## titanium silicide (Ti5Si4) (space group P41212)
GGA-PBEsol results
net moment: 0.00 μB/atom

## rubidium yttrium telluride (RbYTe2) (space group P63/mmc)
r²SCAN results
net moment: 0.00 μB/atom

## NiPt2 intermetallic (space group I4/mmm)
r²SCAN results
net moment: 0.56 μB/atom

## lanthanum zinc sulfide (La2ZnS4) (space group Pnma)
r2SCAN+rVV10 results
net moment: 0.00 μB/atom

## lithium zinc fluoride (Li4Zn2F9) (space group P-3c1)
r²SCAN results
net moment: 0.07 μB/atom

## La3GaOS5 (space group Pnma)
r²SCAN results
net moment: 0.00 μB/atom

## rubidium rhenium oxide (Rb3ReO5) (space group P212121)
r²SCAN results
net moment: 0.00 μB/atom

## CrSn intermetallic (space group P213), with the lattice vectors of CrGe
r²SCAN results
net moment: 0.88 μB/atom

## francium potassium phosphide (Fr4KP4) (space group Cm)
r2SCAN+rVV10 results
net moment: 0.00 μB/atom

## lanthanum gold germanide (La4Au3Ge) (space group Pmm2)
r²SCAN results
remark: the magnetic order is undecided
net moment: 0.04 μB/atom

## CsNaGd2S4 (space group R-3m)
r2SCAN+rVV10 results
net moment: 0.00 μB/atom

## Sc6MnRu5 (space group Immm)
r²SCAN results
net moment: 0.00 μB/atom

## americium tantalum oxide (AmTa2O7) (space group C2/m)
r²SCAN results
net moment: 0.50 μB/atom

## cesium hexafluoroosmate(V) (space group R-3m)
PBEsol+SOC results
net moment: 0.35 μB/atom

## niobium vanadium arsenide (NbVAs2) (space group Pnma)
r²SCAN results
net moment: 0.00 μB/atom

## Fe4Co2SiGe (space group Pmn21), 2:2 superlattice
LDA results
net moment: 1.20 μB/atom